According to PBE, Zn4GeSiO8 (P3m1) has a unit cell volume (14 atoms) of 158.4 Å³.
According to r2SCAN, Li₄RhIrGa₂ (P4̄m2) has a unit cell volume (Z = 1) of 104.7 Å³ and a volume per atom of 13.09 Å³.
According to SevenNet-l3i5 (machine-learned potential), Ca6AuMg (C2/m) has a unit cell volume of 553.0 Å³, a number of atoms in the cell of 16 and a volume per atom of 34.56 Å³.
According to BLYP, In₄Al₂Sb₃As₃ (P4̄m2) has a unit cell volume (Z = 1) of 395.6 Å³ and a volume per atom of 32.96 Å³.
According to r2SCAN, Y₄As₃P (Pm3̄m) has a unit cell volume (8 atoms) of 194.0 Å³.
At the PET-MAD-S 1.6 (machine-learned potential) level, NaCaSb (F-43m) shows a unit cell volume (Z = 4) of 395.8 Å³.
At the r2SCAN level, Hg4Cd2SeTe5 (Cm) shows a unit cell volume of 825.4 Å³, a number of formula units Z of 2 and a volume per atom of 34.39 Å³.
At the r2SCAN level, Zr₂Mn₃Co₃Ir₂ (Imm2) shows a unit cell volume of 584.8 Å³ and a number of formula units Z of 4.
According to PET-MAD-S 1.6 (machine-learned potential), HfWMo₂N₄ (P2/m) has a unit cell volume of 83.60 Å³ and a number of formula units Z of 1.
At the LDA level, Na2BeGeP2 (P3m1) shows a unit cell volume of 112.0 Å³ and a number of formula units Z of 1.
According to r2SCAN+rVV10, Li3MgAlTe2Se2 (Pnma) has a unit cell volume (Z = 4) of 865.1 Å³.
At the r2SCAN+D3(BJ)-ATM level, Ca₆Al₂O (Fm3̄m) shows a unit cell volume (Z = 4) of 944.1 Å³.
According to SevenNet-0 (machine-learned potential), Cs₂NaGaF₆ (Fm3̄m) has a unit cell volume (Z = 4) of 689.6 Å³.
According to r2SCAN+D3(BJ)-ATM, Sr2Ir (Fm-3m) has a unit cell volume (12 atoms) of 369.5 Å³.
At the r2SCAN level, NaAgO₂ (C2/c) shows a unit cell volume (16 atoms) of 199.0 Å³ and a volume per atom of 12.44 Å³.
According to r2SCAN, LiThO₂ (R3̄m) has a unit cell volume (hexagonal axes) of 165.2 Å³ and a number of atoms in the cell of 12.
At the SevenNet-0 (machine-learned potential) level, Mo₃C₂ (Cmcm) shows a unit cell volume of 229.2 Å³ and a number of atoms in the cell of 20.
At the PBEsol level, RhRu₄ (R3̄m) shows a unit cell volume (hexagonal axes, 15 atoms) of 200.9 Å³.
At the PET-MAD-S 1.6 (machine-learned potential) level, Pt₂CuPb (Fm3̄m) shows a unit cell volume (16 atoms) of 264.5 Å³.
According to PET-MAD-S 1.6+D3(BJ) (machine-learned potential), HfZrF₈ (P2) has a unit cell volume of 120.4 Å³ and a number of formula units Z of 1.
According to PBEsol, Lu₂SnSe (R3̄m) has a unit cell volume (hexagonal axes) of 292.8 Å³, a number of atoms in the cell of 12 and a volume per atom of 24.40 Å³.
According to r2SCAN, CsRb₂K₂Br₅ (Immm) has a unit cell volume (20 atoms) of 817.8 Å³.
According to PBE+D3(BJ), WTiSSe₃ (P3m1) has a unit cell volume of 118.2 Å³ and a number of atoms in the cell of 6.
At the HISS level, TaV3Ga2C2 (P3m1) shows a unit cell volume (8 atoms) of 97.13 Å³ and a volume per atom of 12.14 Å³.
At the r2SCAN level, B2 TiPt (Pm-3m) shows a unit cell volume (Z = 1) of 31.66 Å³.
According to LDA, Ga₆Se₅S (P3m1) has a unit cell volume (12 atoms) of 275.8 Å³ and a volume per atom of 22.99 Å³.
According to PBEsol, cobalt tetraboride (Pnnm) has a unit cell volume (10 atoms) of 70.59 Å³ and a volume per atom of 7.059 Å³.
At the EAM (force field) level, Pt₃Ni₃Al₂ (Pmmm) shows a unit cell volume of 107.4 Å³, a number of formula units Z of 1 and a volume per atom of 13.42 Å³.
At the r2SCAN level, LiZn₂AlS₄ (I4̄2m) shows a unit cell volume (Z = 2) of 313.1 Å³.
According to PBE+D3(BJ), wurtzite beryllium telluride (P6₃mc) has a unit cell volume (Z = 2) of 87.11 Å³ and a volume per atom of 21.78 Å³.
At the LDA level, SnZrO₃ (Pm3̄m) shows a unit cell volume of 69.06 Å³ and a number of formula units Z of 1.
At the vdW-DF-C09 level, TaNbC2 (P-6m2) shows a unit cell volume of 51.94 Å³ and a number of formula units Z of 1.